First-principles data

DFT (r2SCAN) gives cubic Ra₂MgMoO₆ in Fm-3m a mean Bader charge (Ra) of 1.63 e, a mean Bader charge (Mg) of 1.77 e, a mean Bader charge (Mo) of 2.81 e and a mean Bader charge (O) of -1.31 e.